Computed values

| Formula | Space group | System | Functional | Remark | Result |
|---|---|---|---|---|---|
| AuTe2Cl | Cmcm | holes | HSE06 with spin–orbit coupling | - | thermopower S with 1e+19 carriers/cm³ at 600 K 11 μV/K; thermopower S with 1e+20 carriers/cm³ at 600 K 31 μV/K |
| PbReO4Cl | Pmn21 | electrons | r²SCAN with spin–orbit coupling | - | thermopower S with 1e+18 carriers/cm³ at 600 K -759 μV/K; thermopower S with 1e+19 carriers/cm³ at 600 K -561 μV/K; thermopower S with 1e+20 carriers/cm³ at 600 K -362 μV/K; thermopower S with 1e+21 carriers/cm³ at 600 K -163 μV/K |
| Al$_4$MgO$_7$ | #15 | mobile electrons | HSE06 with spin–orbit coupling | - | thermopower S with 1e+18 carriers/cm³ at 600 K -468 μV/K; thermopower S with 1e+19 carriers/cm³ at 600 K -273 μV/K; thermopower S with 1e+20 carriers/cm³ at 600 K -106 μV/K |
| B2 FeTi | - | mobile electrons | HSE06 with spin–orbit coupling | - | thermopower S with 1e+18 carriers/cm³ at 600 K 5 μV/K; thermopower S with 1e+19 carriers/cm³ at 600 K 5 μV/K; thermopower S with 1e+20 carriers/cm³ at 600 K 5 μV/K; thermopower S with 1e+21 carriers/cm³ at 600 K 4 μV/K |
| rock salt HoN | - | hole carriers | r²SCAN with spin–orbit coupling | The undoped crystal's own electrons and holes change the coefficient by 10 μV/K or more up to 10¹⁹ per cm³ at 600 K and up to 10²⁰ at 900 K, and the second set's often at heavier doping and lower temperature too. Those values, of which some even have their sign reversed, hang on the gap, and on giving electrons and holes the same relaxation time. r2SCAN usually makes a gap too narrow. In the DFT code and without spin-orbit coupling, HSE06 gives these bands a gap of 0.89 eV | thermopower S with 1e+18 carriers/cm³ at 600 K -16 μV/K; thermopower S with 1e+19 carriers/cm³ at 600 K 362 μV/K; thermopower S with 1e+20 carriers/cm³ at 600 K 213 μV/K; thermopower S with 1e+21 carriers/cm³ at 600 K 102 μV/K |
| Mg3Al2N4 | C2/c | holes | r²SCAN with spin–orbit coupling | - | thermopower S with 1e+18 carriers/cm³ at 600 K 739 μV/K; thermopower S with 1e+19 carriers/cm³ at 600 K 541 μV/K; thermopower S with 1e+20 carriers/cm³ at 600 K 344 μV/K; thermopower S with 1e+21 carriers/cm³ at 600 K 157 μV/K |
| SnF4 | I4/mmm | electrons | HSE06 with spin–orbit coupling | - | thermopower S with 1e+18 carriers/cm³ at 600 K -510 μV/K; thermopower S with 1e+19 carriers/cm³ at 600 K -314 μV/K; thermopower S with 1e+20 carriers/cm³ at 600 K -136 μV/K |
| In$_2$S$_3$ | #36 | hole carriers | r²SCAN with spin–orbit coupling | - | thermopower S with 1e+18 carriers/cm³ at 600 K 767 μV/K; thermopower S with 1e+19 carriers/cm³ at 600 K 568 μV/K; thermopower S with 1e+20 carriers/cm³ at 600 K 370 μV/K; thermopower S with 1e+21 carriers/cm³ at 600 K 175 μV/K |
| AlNbO4 | P2/c | holes | r²SCAN with spin–orbit coupling | - | thermopower S with 1e+18 carriers/cm³ at 600 K 805 μV/K; thermopower S with 1e+19 carriers/cm³ at 600 K 607 μV/K; thermopower S with 1e+20 carriers/cm³ at 600 K 409 μV/K; thermopower S with 1e+21 carriers/cm³ at 600 K 218 μV/K |
| KYTe2 | R-3m | holes | r²SCAN with spin–orbit coupling | - | thermopower S with 1e+18 carriers/cm³ at 600 K 504 μV/K; thermopower S with 1e+19 carriers/cm³ at 600 K 309 μV/K; thermopower S with 1e+20 carriers/cm³ at 600 K 140 μV/K; thermopower S with 1e+21 carriers/cm³ at 600 K 49 μV/K |
| TaLiO$_3$ | #198 | hole carriers | r²SCAN with spin–orbit coupling | - | thermopower S with 1e+18 carriers/cm³ at 600 K 859 μV/K; thermopower S with 1e+19 carriers/cm³ at 600 K 661 μV/K; thermopower S with 1e+20 carriers/cm³ at 600 K 462 μV/K; thermopower S with 1e+21 carriers/cm³ at 600 K 264 μV/K |
| SnN$_2$S$_2$ | #12 | hole carriers | HSE06 with spin–orbit coupling | - | thermopower S with 1e+18 carriers/cm³ at 600 K 755 μV/K; thermopower S with 1e+19 carriers/cm³ at 600 K 556 μV/K; thermopower S with 1e+20 carriers/cm³ at 600 K 358 μV/K; thermopower S with 1e+21 carriers/cm³ at 600 K 162 μV/K |
| Al$_2$ZnSeS$_3$ | #1 | hole carriers | HSE06 with spin–orbit coupling | - | thermopower S with 1e+18 carriers/cm³ at 600 K 739 μV/K; thermopower S with 1e+19 carriers/cm³ at 600 K 541 μV/K; thermopower S with 1e+20 carriers/cm³ at 600 K 345 μV/K; thermopower S with 1e+21 carriers/cm³ at 600 K 161 μV/K |
| Hf$_2$N$_2$S | #71 | hole carriers | HSE06 with spin–orbit coupling | - | thermopower S with 1e+18 carriers/cm³ at 600 K 573 μV/K; thermopower S with 1e+19 carriers/cm³ at 600 K 376 μV/K; thermopower S with 1e+20 carriers/cm³ at 600 K 189 μV/K; thermopower S with 1e+21 carriers/cm³ at 600 K 44 μV/K |
| half-Heusler TiCoSb | F-43m | electrons | r²SCAN with spin–orbit coupling | The undoped crystal's own electrons and holes change the coefficient by 10 μV/K or more up to 10¹⁹ per cm³ at 900 K, and the second set's often at heavier doping and lower temperature too. Those values hang on the gap, and on giving electrons and holes the same relaxation time. HSE06 gives these bands a gap of 1.40 eV | thermopower S with 1e+18 carriers/cm³ at 600 K -774 μV/K; thermopower S with 1e+19 carriers/cm³ at 600 K -576 μV/K; thermopower S with 1e+20 carriers/cm³ at 600 K -378 μV/K; thermopower S with 1e+21 carriers/cm³ at 600 K -190 μV/K |
| Al$_2$Ca$_5$P$_6$ | #55 | hole carriers | HSE06 with spin–orbit coupling | - | thermopower S with 1e+18 carriers/cm³ at 600 K 635 μV/K; thermopower S with 1e+19 carriers/cm³ at 600 K 436 μV/K; thermopower S with 1e+20 carriers/cm³ at 600 K 237 μV/K; thermopower S with 1e+21 carriers/cm³ at 600 K 31 μV/K |
| ScSe$_2$ | #12 | hole carriers | HSE06 with spin–orbit coupling | - | thermopower S with 1e+18 carriers/cm³ at 600 K 695 μV/K; thermopower S with 1e+19 carriers/cm³ at 600 K 497 μV/K; thermopower S with 1e+20 carriers/cm³ at 600 K 303 μV/K; thermopower S with 1e+21 carriers/cm³ at 600 K 133 μV/K |